| Crystal | Symmetry | Theory | Result |
|---|---|---|---|
| orthorhombic Ba<sub>2</sub>AsO<sub>4</sub>F | No. 57 | r²SCAN | total spin moment per formula unit 0.00 μB |
| tetragonal SnRu<sub>4</sub>Ti<sub>2</sub>Ge | No. 141 | r²SCAN | net moment 0.00 μB/formula unit |